- GaTaO4 [Cmmm, no. 65]: r2SCAN meta-GGA electrons per atom (filled shells, Ga 4s) 0.5, band centre from the valence band top (filled shells, Ga 4s) -6.05 eV, electrons per atom (filled shells, Ga 4p) 0.7, band centre from the valence band top (filled shells, Ga 4p) -4.06 eV, electrons per atom (filled shells, Ta 5d) 2.3, band centre from the valence band top (filled shells, Ta 5d) -4.19 eV